First-principles data

Q: What does LDA give for Mg<sub>6</sub>Sc<sub>2</sub>N (P-3m1) (compare: mixture)?
A: The volume in LDA is 19.49 Å³ per atom and the formation energy in LDA is -0.532 eV per atom.